Crystal & Symmetry & Functional & Result \\
\hline
Mg₄RbP₂Sb & P4/mmm & r2SCAN meta-GGA & volume of the unit cell 214.9 Å³; number of formula units Z 1 \\
KCl₂ & C2/m & GGA-PBEsol & volume of the unit cell (Z = 4) 375.1 Å³ \\
Zn₆AuPdIr₄ & I4/mmm & PET-MAD-S 1.6 (machine-learned potential) & volume of the unit cell (Z = 2) 333.3 Å³ \\
Hg₂CdTe₃ & Cm & GGA-PBEsol & volume of the unit cell 823.3 Å³; number of atoms in the cell 24 \\
palladium dihydride (PdH₂) & Fm3̄m & PET-OMAD-S (machine-learned potential) & volume of the unit cell (Z = 4) 85.71 Å³ \\
Pd2AgCu2In & P-6m2 & PET-OMat-S (machine-learned potential) & volume of the unit cell 93.59 Å³; number of atoms in the cell 6 \\
B2 PdCa & - & GGA-PBEsol & volume of the unit cell (Z = 1) 41.77 Å³ \\
Ti3Co2Cu3 & P-62m & SG4 & volume of the unit cell 104.3 Å³; number of formula units Z 1 \\
InPtBaGe₂ & I4mm & DFT-LDA & volume of the unit cell 223.2 Å³; number of atoms in the cell 10 \\
Al₂GaCaAs & P3m1 & GGA-PBE & volume of the unit cell 112.2 Å³; number of atoms in the cell 5 \\
PbS & Cmcm & r2SCAN meta-GGA & volume of the unit cell 213.5 Å³; number of atoms in the cell 8 \\
CuAgCdSiS2Te2 & C2 & HSE06 hybrid DFT & volume of the unit cell (Z = 2) 403.1 Å³ \\
La4Ti2SnO12 & R-3 & r2SCAN meta-GGA & volume of the unit cell (hexagonal axes) 724.5 Å³; number of atoms in the cell 57 \\
AlNaSe₂ & I4/mcm & r2SCAN meta-GGA & volume of the unit cell (16 atoms) 369.8 Å³ \\
ordered MgZr₀.₅Ti₀.₅O₃ & C2/m & GGA-PBEsol & volume of the unit cell 218.3 Å³; number of atoms in the cell 20 \\
VCrLiCl₆ & Pnn2 & GGA-PBE & volume of the unit cell (Z = 2) 382.0 Å³ \\